First-principles data

r2SCAN+rVV10 gives Bi3 Sc3 Si4 in C2/m a net magnetization of 0.00 μ_B/atom. DFT-r2SCAN predicts that Y16BiHf15O56 in R-3m (remark: the magnetic order is undecided) has a net magnetization of 0.01 μ_B/atom. r2SCAN+rVV10 gives S9 Ta2 in P-1 a net magnetization of 0.00 μ_B/atom. DFT-r2SCAN gives Al1 Sc3 Zn2 in Cmmm a net magnetization of 0.00 μ_B/atom. DFT-r2SCAN gives Bi1 Li3 O4 in P2/c a net magnetization of 0.00 μ_B/atom. DFT-r2SCAN predicts that Pd13Cu2 in P-1 has a net magnetization of 0.29 μ_B/atom. DFT-r2SCAN gives Al1 Hf2 Nb1 in P4/mmm a net magnetization of 0.00 μ_B/atom. r2SCAN+rVV10 gives As5 La3 Mo1 in P21/c a net magnetization of 0.00 μ_B/atom. DFT-r2SCAN gives Hf3 Mn1 Ni12 in P4/mmm a net magnetization of 0.34 μ_B/atom. r2SCAN+U predicts that Cu7 La8 O19 in P-1 has a net magnetization of 0.00 μ_B/atom. r2SCAN+U+rVV10 predicts that Br6 Co1 Mg2 in P-31m has a net magnetization of 0.00 μ_B/atom. DFT (LDA) gives Co1 Fe1 Mo1 Pb1 in F-43m (lattice parameters set to CrFeCoPb values) a net magnetization of 0.64 μ_B/atom. vdW-DF-cx predicts that manganese trifluoride in Pm-3m (ferromagnetic (110) planes stacked antiferromagnetically) has a net magnetization of 0.00 μ_B/atom. DFT-r2SCAN gives Ag2InGaTe3Se in P1 a net magnetization of 0.00 μ_B/atom. r2SCAN+rVV10 predicts that K2CeScS4 in P2/m has a net magnetization of 0.12 μ_B/atom. N12 gives neodymium copper oxide in I4/mmm a net magnetization of 0.82 μ_B/atom. DFT-r2SCAN gives Ag2 Au1 Mn1 in I-4m2 a net magnetization of 0.00 μ_B/atom. DFT-HSE06 predicts that RbErS2 in R-3m (-2% uniaxial strain along [1-100]) has a net magnetization of 0.75 μ_B/atom. optB88-vdW gives Cr3Si in Fm-3m (remark: doubtful) a net magnetization of 0.33 μ_B/atom. N12 gives Br12 Cr1 Cs4 Ge1 in R-3m (ε_[0001] = +3%, uniaxial) a net magnetization of 0.12 μ_B/atom. r2SCAN+U gives Ni2 O5 Sr3 in Immm a net magnetization of 0.00 μ_B/atom. r2SCAN+U gives Ca3 Mn1 O4 in Cmmm a net magnetization of 0.00 μ_B/atom. DFT-HSE06 predicts that Ag3Co3Al2 in Pm has a net magnetization of 0.62 μ_B/atom. DFT-r2SCAN predicts that La12 Mg1 Ni6 in Im-3 has a net magnetization of 0.00 μ_B/atom.